First-principles data

Crystal	Symmetry	System	Theory	Remark	Result
K2Li(NH2)3	P42/m	holes	r2SCAN + SOC	The holes are so heavy that they may hop rather than move in bands, which the calculation assumes	Seebeck coefficient at 300 K (doping 1e+18 per cm³) 770 μV/K; Seebeck coefficient at 300 K (doping 1e+19 per cm³) 572 μV/K; Seebeck coefficient at 300 K (doping 1e+20 per cm³) 373 μV/K; Seebeck coefficient at 300 K (doping 1e+21 per cm³) 175 μV/K
Mg5Ta3N8	R-3m	-	r²SCAN	-	field gradient Vzz (Ta) 11.5 ×10²¹ V/m²; field gradient's asymmetry (Ta) 0.05; quadrupole coupling size (Ta) 878 MHz; highest NQR line (Ta) 188 MHz
Na3As-type Li3P (10-11)	-	outermost layer Li, subsurface 2 Li	r²SCAN	-	outer atoms move out from slab middle (Li) -0.35 Å
Nb2N	P63/mmc	-	HSE12s+SOC	-	density of states within about 0.2 eV of the Fermi level 0.471 states/eV per atom